| formula | symmetry | case | functional | remark | result |
|---|---|---|---|---|---|
| CuKS | Pnma | - | r2SCAN+rVV10 | - | specific heat capacity at constant volume cV (T = 298 K) 0.517 J/(g K) |
| HgCN2 | P2_1/c | - | HSE12 | - | calculated VBM–CBM gap 3.37 eV |
| Er3NdS6 | P2_1/m | point defect Cl_S, at (0.48, 0.25, 0.11), Wyckoff 2e, for the growth condition that minimizes the defect's E_f | r2SCAN with HSE06 band edges | further charges may be stable | defect formation energy with EF halfway between the VBM and CBM -0.65 eV |
| CeSrRbCl6 | P-31c | - | r2SCAN+U | - | energy above hull (E_hull) 49 meV/atom; calculated density 2.64 g/cm^3 |
| Ga2NiCuCa | I-4m2 | - | SevenNet-l3i5 (machine-learned potential) | without LO-TO splitting | highest phonon wavenumber at q = 0 (without LO–TO splitting) 225 1/cm |
| Al7Ag | P4/mmm | - | PET-OMat-S (machine-learned potential) | - | lowest zone-center optical phonon frequency (negative if imaginary) 56.28 1/cm |
| film of ScNi on H-terminated diamond(100) | - | - | r²SCAN | - | interface energy per unit area 1.56 J/m^2 |
| alpha-IrV | Cmmm | - | r²SCAN | - | V-projected spin moment magnitude from a calculation with spin-orbit coupling 0.22 μ_B |
| Li2Sn(OH)6·2H2O | P2_1/c | - | r2SCAN+rVV10 | - | Vzz(Li) 0.133 ×10²¹ V/m²; EFG asymmetry (Li) 0.07; abs(CQ) for Li 0.129 MHz; highest-frequency Li NQR line 0.064 MHz; Vzz(Sn) -3.17 ×10²¹ V/m²; EFG asymmetry (Sn) 0.94 |
| K4NpTa3O12 | Im-3m | - | r2SCAN shifted to the HSE06 gap | - | long-wavelength index of refraction 2.06; ion-clamped dielectric constant 4.22; 589 nm refractive index 2.11; Abbe number 22; direct absorption onset at α = 1 μm⁻¹ 2.93 eV; calculated offset of the absorption onset above the band gap 0.03 eV |
| BaAu2GeTe4 | I222 | Al substituting for Ge, 1 in 4 | r²SCAN | - | ΔE_sub -1.00 eV |
| film of NbGa3 on BP(001) | - | - | r²SCAN | - | interface energy per unit area 1.53 J/m^2 |
| Ga3In2As3S3 | Pmm2 | for T = 600 K | r2SCAN+rVV10 | - | upper cut-off frequency enclosing 50% of the integrated spectral thermal conductivity κ(ω) for 100 nm grains 58 1/cm; upper cut-off frequency enclosing 90% of the integrated spectral thermal conductivity κ(ω) for 100 nm grains 146 1/cm |
| beta-Ca2SiO4 | P21/c | at 300 K | r²SCAN | - | lattice thermal conductivity κL in the a direction 2.6 W m⁻¹ K⁻¹; lattice thermal conductivity κl in the b direction 3.4 W m⁻¹ K⁻¹; κ_lat (c axis) 2.6 W m⁻¹ K⁻¹ |
| MoZnTeO6 (2L) | - | - | r2SCAN+rVV10 | - | separation energy per unit area 0.526 J/m^2; tangential stiffness 44.8 GPa/nm; interlayer gap between outermost atomic planes 1.275 Å |
| NbTaCr2C4 | Imma | Imma ordering, 62% unlike pairs | HISS | not the ground state | calculated VBM–CBM gap 0.00 eV |